Calculated properties

PdSnTeSe3 (space group P21) by PET-MAD-S 1.6 (machine-learned potential) => unit cell volume 328.7 Å³, number of atoms in the cell 12
AlGaPAs (space group Pmc21) by GFN1-xTB (tight binding) => unit cell volume 177.8 Å³, number of formula units Z 2
Rb2TeBr3Cl3 (space group Cm) by GGA-PBEsol => unit cell volume 580.7 Å³, number of atoms in the cell 18
HfZrC2 (hafnium zirconium carbide) (space group R-3m) by GGA-PBE => volume of the conventional unit cell (hexagonal axes) 153.7 Å³, number of formula units Z 3
InGaAs2 (space group P3m1) by GFN1-xTB (tight binding) => unit-cell volume 201.7 Å³, number of formula units Z 2, volume per atom 25.21 Å³
Ba-Rh-Pt-In compound BaRhPtIn2 (space group P4/nmm) by r²SCAN => cell volume 239.9 Å³, number of atoms in the cell 10
Ru2SnSeS2 (space group Pc) by GGA-PBE => conventional cell volume 217.9 Å³, number of formula units Z 2
kesterite-type copper zinc silicon selenide by r²SCAN => unit-cell volume 338.1 Å³, number of formula units Z 2, volume per atom 21.13 Å³
Pd-In compound Pd6In (space group R-3) by r²SCAN => cell volume (hexagonal axes) 329.7 Å³, number of formula units Z 3
Mg-Cu-Al compound Mg6CuAl (space group Amm2) by OFR2 => volume of the unit cell (16 atoms) 305.9 Å³
CsSbTe4 (space group P21/m) by r²SCAN+rVV10 => volume of the conventional unit cell 444.7 Å³, number of formula units Z 2, volume per atom 37.06 Å³
Co4SiO8 (space group F-43m) by r²SCAN+U => unit cell volume 484.1 Å³, number of atoms in the cell 52
Pd4Ni5 (space group I4/m) by GGA-PBEsol => cell volume V 226.0 Å³, number of atoms in the cell 18
Mg-Pd-Au compound Mg2Pd2Au (space group Cmc21) by r²SCAN => unit cell volume 325.8 Å³, number of atoms in the cell 20
LaCo2In2B (lanthanum cobalt indium boride) (space group P4/mmm) by GGA-PBEsol => volume of the conventional unit cell 101.0 Å³, number of formula units Z 1, volume per atom 16.83 Å³
Ge3In2O6 (space group I4/mmm) by GGA-PBEsol => unit cell volume 311.5 Å³, number of atoms in the cell 22
SrMgPdSi2 (space group I-4m2) by PET-OMat-S (machine-learned potential) => unit cell volume 200.4 Å³, number of atoms in the cell 10
In2AlPAs2 (space group P-3m1) by r²SCAN => unit cell volume 123.9 Å³, number of atoms in the cell 6
Li2SrAsH (space group Cmcm) by HSE => volume of the unit cell (20 atoms) 343.1 Å³
V2OF3 (space group Amm2) by r²SCAN+U => unit-cell volume (Z = 2) 139.8 Å³
Cd5SSe4 (space group I-4m2) by GGA-PBEsol => conventional cell volume (20 atoms) 548.2 Å³
TiNbN2 (titanium niobium nitride) (space group P-6m2) by PET-OMAD-S (machine-learned potential) => cell volume 39.47 Å³, number of atoms in the cell 4
Zn2SSe (space group P-4m2) by LDA => volume of the conventional unit cell 159.5 Å³, number of atoms in the cell 8
Mg3PdGa2Al3 (space group P-62m) by vdW-DF3-opt1 => unit-cell volume (Z = 1) 158.8 Å³, volume per atom 17.65 Å³
Pa-Ni-Cu-Al compound Pa14Ni8Cu42Al (space group P-6) by r²SCAN => volume of the conventional unit cell 968.5 Å³, number of formula units Z 1
AlInTeS5 (space group P1) by TM => conventional cell volume 199.0 Å³, number of formula units Z 1
Sr2FeAlO6 (space group P4/mmm) by r²SCAN => cell volume (10 atoms) 108.3 Å³, volume per atom 10.83 Å³
Pb2TiHfO6 (lead titanium hafnium oxide) (space group P4/mmm) by LDA => unit cell volume 126.5 Å³, number of formula units Z 1, volume per atom 12.65 Å³
CsHf2N3 (cesium hafnium nitride) (space group I4/mmm) by r²SCAN => unit cell volume 192.8 Å³, number of formula units Z 2, volume per atom 16.07 Å³
K2TaNbO6 (space group Cm) by LDA (remark: doubtful) => cell volume V 245.9 Å³, number of formula units Z 2
TiSiGe (space group P2/c) by PET-OMAD-S (machine-learned potential) => volume of the unit cell (12 atoms) 175.6 Å³
Dy-Hg-Bi compound Dy5Hg2Bi (space group I4/mcm) by r²SCAN => unit cell volume (Z = 4) 890.2 Å³, volume per atom 27.82 Å³